Within r2SCAN with spin–orbit coupling, Ag2CaO4 (I41/a) (remark: The undoped crystal's own electrons and holes change the coefficient by 10 μV/K or more up to 10¹⁸ per cm³ at 900 K, and the second set's often at heavier doping and lower temperature too. Those values hang on the gap, and on giving electrons and holes the same relaxation time. r2SCAN usually makes a gap too narrow. HSE06 gives these bands a gap of 2.48 eV) is found to have a σa/τ (undoped, 900 K) of 0.0055 ×10¹⁸ per Ω m s and an undoped electrical conductivity over relaxation time along the c axis at 900 K of 0.0030 ×10¹⁸ per Ω m s.
Within r2SCAN with spin–orbit coupling, Ba3GeO (Pnma) (remark: The undoped crystal's own electrons and holes change the coefficient by 10 μV/K or more up to 10¹⁹ per cm³ at 600 K and up to 10²⁰ at 900 K, and the second set's often at heavier doping and lower temperature too. Those values hang on the gap, and on giving electrons and holes the same relaxation time. r2SCAN usually makes a gap too narrow. HSE06 gives these bands a gap of 0.57 eV) is found to have an undoped conductivity σ divided by scattering time τ at 300 K of 0.00040 ×10¹⁸ per Ω m s, an undoped conductivity σ divided by scattering time τ at 600 K of 0.086 ×10¹⁸ per Ω m s and an undoped conductivity σ divided by scattering time τ at 900 K of 0.67 ×10¹⁸ per Ω m s.
Within r2SCAN with spin–orbit coupling, BiI3 (P-31m) (remark: The undoped crystal's own electrons and holes change the coefficient by 10 μV/K or more up to 10¹⁸ per cm³ at 900 K, and the second set's often at heavier doping and lower temperature too. Those values hang on the gap, and on giving electrons and holes the same relaxation time. r2SCAN usually makes a gap too narrow. HSE06 gives these bands a gap of 1.53 eV) is found to have an undoped conductivity σ divided by scattering time τ at 900 K of 0.0029 ×10¹⁸ per Ω m s.
InLaSe2 (Amm2) was studied in HSE06 with spin–orbit coupling, where its undoped electrical conductivity over relaxation time along the c axis at 300 K equals 0.0015 ×10¹⁸ per Ω m s, its undoped electrical conductivity over relaxation time along the c axis at 600 K equals 0.075 ×10¹⁸ per Ω m s and its undoped electrical conductivity over relaxation time along the c axis at 900 K equals 0.33 ×10¹⁸ per Ω m s.